GdV<sub>2</sub>Fe<sub>4</sub>Ga<sub>6</sub> (space group Immm) / r2SCAN meta-GGA / magnetic moment: 2.48 μB/formula unit
CuIn<sub>3</sub>Si<sub>2</sub> (space group P2/m) / r2SCAN meta-GGA / magnetic moment: 0.00 μB/formula unit
Ti<sub>4</sub>Nb<sub>11</sub>Cu (space group P-43m) / r2SCAN meta-GGA (remark: the magnetic order is undecided) / magnetic moment: 2.28 μB/formula unit
Co<sub>14</sub>Au (space group P4<sub>2</sub>/mnm) / r2SCAN meta-GGA / magnetic moment: 26.44 μB/formula unit
Ba<sub>4</sub>Ir<sub>2</sub>O<sub>9</sub> (space group P-3m1) / r2SCAN meta-GGA (remark: the magnetic order is undecided) / magnetic moment: 4.00 μB/formula unit
Ti<sub>2</sub>Fe<sub>3</sub>Si (space group R-3m) / r2SCAN meta-GGA / magnetic moment: 4.07 μB/formula unit
Hf4Os3Ir2Sb4 (space group P-43m) / DFT (PBE) / magnetic moment: 0.00 μB/formula unit
MnZnBr<sub>4</sub> (space group P2/m) / DFT-LDA (remark: another spin order may be lower) / magnetic moment: 5.00 μB/formula unit
Sr2Zn7 (space group Cmcm) / r2SCAN meta-GGA / magnetic moment: 0.00 μB/formula unit
Ba<sub>3</sub>Ti<sub>2</sub>O<sub>7</sub> (space group Fmm2) / r2SCAN meta-GGA / magnetic moment: 0.00 μB/formula unit
Co3TeF12 (space group I4/mmm) / PBE+U (remark: another spin order may be lower) / magnetic moment: 4.99 μB/formula unit
Co2ZnAl3 (space group P4/mmm) / PBEsol+SOC / magnetic moment: 0.50 μB/formula unit